| crystal | symmetry | functional | La 5d orbital occupancy per atom | occupied La 5d band centre relative to EF [eV] | La 4f orbital occupancy per atom | occupied La 4f band centre relative to EF [eV] | Zn 3d orbital occupancy per atom | occupied Zn 3d band centre relative to EF [eV] |
|---|---|---|---|---|---|---|---|---|
| La3ZnIn2 | P-3m1 | DFT-r2SCAN | 2.3 | -1.60 | 0.1 | -0.89 | 10 | -7.11 |